First-principles data

According to r2SCAN, CsKCd2P2 (C2/m) has a calculated bandgap of 0.70 eV.

At the DD-RSH-CAM level, orthorhombic MgCdSSe (Pmm2) shows a calculated bandgap of 3.12 eV.

At the HSE06 level, CuAl2Cl8 (P21/c) shows a calculated bandgap of 2.87 eV.

At the HISS+SOC level, orthorhombic In<sub>3</sub>As<sub>2</sub>Sb (Cmc2<sub>1</sub>) shows a calculated bandgap of 0.25 eV.